tetragonal V₈N (P4₂/mnm), dilute Si impurity | r²SCAN (remark: it replaces V; with a chemical potential of -0.03 eV for the replaced atom) | impurity solution energy relative to its pure element: -1.39 eV
hexagonal Zr₅Pb₃S (P6₃/mcm), dilute In impurity | r²SCAN (remark: it replaces Pb; with a chemical potential of -1.05 eV for the replaced atom) | impurity solution energy relative to its pure element: -1.20 eV
trigonal Sc₃Mg₂In (P3̄m1), dilute W impurity | r²SCAN (remark: it replaces In; with a chemical potential of -1.24 eV for the replaced atom) | impurity solution energy relative to its pure element: 0.50 eV
orthorhombic Mn₃B₄ (Immm), dilute Au impurity | r²SCAN (remark: it replaces Mn; with a chemical potential of -0.86 eV for the replaced atom) | impurity solution energy relative to its pure element: 2.85 eV